First-principles data

We ran DFT-r2SCAN on monoclinic Sc6As5Se in #12 and found that its minimum over directions of the r2SCAN phonon-limited resistivity ρ at room temperature is 15.94 μΩ-cm and its phonon-limited mass resistivity at room temperature is 79.0 μΩ cm g/cm³.